Calculated properties

Sn2Co21B6 (Fm-3m) (at 300 K) was studied in DFT-r2SCAN (remark: metallic, and in good metals electrons carry most of the heat; the lattice part leaves out scattering by electrons, so may be too high), where its κL equals 5.5 W/(m·K), its lattice contribution to thermal conductivity in the isotopically pure limit equals 5.5 W/(m·K), its lattice contribution to the thermal conductivity with 100 nm grains equals 3.9 W/(m·K), its phonon thermal diffusivity equals 1.5 mm²/s, its isochoric heat capacity per unit volume equals 3.55 MJ/(m³ K) and its heat-capacity-weighted relative anharmonic linewidth (% of phonon frequency) equals 1.1.
ZnMgTeSe (R3m) (at 300 K) was studied in r2SCAN+rVV10, where its a-axis lattice thermal conductivity equals 15 W/(m·K), its κL,b equals 15 W/(m·K) and its c-axis lattice thermal conductivity equals 11 W/(m·K).
ZrMnS3 (P21/m) (at 600 K) was studied in DFT-r2SCAN, where its a-axis lattice thermal conductivity equals 1.4 W/(m·K), its κL,b equals 2.5 W/(m·K) and its c-axis lattice thermal conductivity equals 2.2 W/(m·K).
Mn2ZnO6 (P-31m) (at 600 K) was studied in r2SCAN+U (remark: metallic, and in good metals electrons carry most of the heat; the lattice part leaves out scattering by electrons, so may be too high), where its a-axis lattice thermal conductivity equals 4.1 W/(m·K), its κL,b equals 4.1 W/(m·K) and its c-axis lattice thermal conductivity equals 2.0 W/(m·K).
tricalcium disilicate (Ima2) (at 600 K) was studied in DFT-r2SCAN, where its κL equals 1.6 W/(m·K), its lattice contribution to thermal conductivity in the isotopically pure limit equals 1.6 W/(m·K), its lattice contribution to the thermal conductivity with 100 nm grains equals 1.5 W/(m·K), its phonon thermal diffusivity equals 0.57 mm²/s, its isochoric heat capacity per unit volume equals 2.78 MJ/(m³ K) and its heat-capacity-weighted relative anharmonic linewidth (% of phonon frequency) equals 4.4.
SnNiLa2O6 (P21/c) (at 300 K) was studied in r2SCAN+U, where its a-axis lattice thermal conductivity equals 4.9 W/(m·K), its κL,b equals 3.9 W/(m·K) and its c-axis lattice thermal conductivity equals 4.7 W/(m·K).
iron(III) borate (Pnma) (at 300 K) was studied in r2SCAN+U, where its a-axis lattice thermal conductivity equals 12 W/(m·K), its κL,b equals 11 W/(m·K) and its c-axis lattice thermal conductivity equals 10 W/(m·K).
Ca3MnO4 (C2/m) (at 300 K) was studied in r2SCAN+U, where its κL equals 5.4 W/(m·K), its lattice contribution to thermal conductivity in the isotopically pure limit equals 5.4 W/(m·K), its lattice contribution to the thermal conductivity with 100 nm grains equals 4.1 W/(m·K), its phonon thermal diffusivity equals 2.0 mm²/s, its isochoric heat capacity per unit volume equals 2.68 MJ/(m³ K) and its heat-capacity-weighted relative anharmonic linewidth (% of phonon frequency) equals 4.3.
Cr8FeZn3S16 (R3m) (at 600 K) was studied in DFT-r2SCAN, where its κL equals 6.8 W/(m·K), its lattice contribution to thermal conductivity in the isotopically pure limit equals 6.9 W/(m·K), its lattice contribution to the thermal conductivity with 100 nm grains equals 4.1 W/(m·K), its phonon thermal diffusivity equals 3.0 mm²/s, its isochoric heat capacity per unit volume equals 2.25 MJ/(m³ K) and its heat-capacity-weighted relative anharmonic linewidth (% of phonon frequency) equals 1.5.
Within r2SCAN+rVV10, InAu2SbSe4 (P1) (at 300 K) is found to have a κL of 0.47 W/(m·K), a lattice contribution to thermal conductivity in the isotopically pure limit of 0.47 W/(m·K), a lattice contribution to the thermal conductivity with 100 nm grains of 0.40 W/(m·K), a phonon thermal diffusivity of 0.33 mm²/s, an isochoric heat capacity per unit volume of 1.42 MJ/(m³ K) and a heat-capacity-weighted relative anharmonic linewidth (% of phonon frequency) of 4.8.
Within DFT-r2SCAN, HfCr3Cu2Se8 (R-3m) (at 600 K) (remark: metallic, and in good metals electrons carry most of the heat; the lattice part leaves out scattering by electrons, so may be too high) is found to have an a-axis lattice thermal conductivity of 2.6 W/(m·K), a κL,b of 2.6 W/(m·K) and a c-axis lattice thermal conductivity of 2.1 W/(m·K).
Al2GaBiS6 (C2/c) (at 300 K) was studied in r2SCAN+rVV10, where its a-axis lattice thermal conductivity equals 0.74 W/(m·K), its κL,b equals 1.2 W/(m·K) and its c-axis lattice thermal conductivity equals 2.0 W/(m·K).